DFT results

We ran MACE-MPA-0 (machine-learned potential) on CoPdO3 in R3c (R3 order with 100% unlike pairs) and found that its energy relative to the R-3 order is 23.37 meV/atom.